DFT (r2SCAN) predicts that Pa2S3 in #62 has a mean Bader charge (Pa) of 1.91 e and a mean Bader charge (S) of -1.27 e.
DFT (r2SCAN) predicts that AlPt2Ca in #194 has a mean Bader charge (Ca) of 1.42 e, a mean Bader charge (Pt) of -1.68 e and a mean Bader charge (Al) of 1.94 e.